Calculations on the (110) surface of LuNi4Si (Cmmm) with RPBE yield an adsorption energy of whole N2 in RPBE of -0.92 eV.

With RPBE, we obtain for the (131) surface of CaYNi4Si4 (Cmmm) an adsorption energy of whole N2 in RPBE of -0.28 eV.